According to HSE06, CaCo2O8P2 (C2/c) has a computed direct gap Eg^dir of 4.55 eV.
At the r²SCAN level, the Er-Co-Al compound Er11Co4Al9 (Cmmm) (remark: 4f moments left out; the magnetic order is undecided) shows a maximum local magnetic moment of 0.95 Bohr magnetons, a spontaneous magnetization of 0.00 T, an absolute DOS spin polarization at EF of 0.00 % and an energy gain of the FM state over the most stable alternative spin configuration of -6 meV per magnetic atom.
According to SevenNet-0+D3(BJ) (machine-learned potential), C5H3ClN2O2 (P1) (under 2 GPa) has a lowest optical-branch frequency at the BZ center (negative for an imaginary mode) of 54.09 cm⁻¹.
According to r²SCAN, the La-Ru-Au-Al compound La2RuAu3Al4 (P-4m2) (remark: metallic, and in good metals electrons carry most of the heat) has a ratio of bulk to shear moduli (K/G) of 2.17, a longitudinal wave velocity of 4.46 km s⁻¹, a S-wave velocity VS of 2.38 km s⁻¹, a Debye velocity of 2.66 km s⁻¹, a Debye characteristic temperature of 291 K and a κL,min of 0.69 W/m·K.
According to r²SCAN, EuGe26SeSi26 (R3m) has a density of 4.03 g/cc, a ΔE vs. competing phases of 142 meV/atom, an energy of cohesion of 4.15 eV atom⁻¹ and a DOS at EF of 0.04 per eV per atom.
At the r²SCAN level, the Ba-Ca-Zn compound Ba4CaZn (P4/mmm) shows an E_f of -0.1 eV atom⁻¹.
According to r2SCAN+D3(BJ), a sheet of HgSe2Te (C2/m) (1 monolayer) has a surface ionization energy of 5.7 eV.
At the PBEsol level, GeInN2Nb4 (P-6m2) shows an average volume per atom of 15 Å^3/atom.
At the r²SCAN level, the Ba-Pd-Sn compound Ba3Pd2Sn4 (C2/m) shows a maximum ρλ over the transport axes of 165 ×10⁻¹⁶ Ω m².
At the r2SCAN+rVV10 level, Br2FSeSr2 (Ibam) shows an average volume per atom of 27 Å^3/atom.
At the r2SCAN+rVV10 shifted to the HSE06 gap level, Bi2SSe2 (R3m) shows a computed absorption threshold measured from the band-gap energy of 0.32 eV, an E_onset (direct absorption, α = 10/μm) of 2.09 eV, an α at 589 nm (direct transitions only) of 11 per μm and an ideal solar conversion efficiency of a 0.5 micron thick PV cell without phonon-assisted absorption of 24.7 %.
At the r2SCAN+rVV10 shifted to the HSE06 gap level, C8H6Br2O2 (P21/c) shows a static refractive index n(0) of 1.83, an electronic dielectric constant of 3.36, an index of refraction at 589 nm of 1.89, a long-wavelength Δn of 0.215, a Δn at 589 nm of 0.249 and an Abbe number of 20.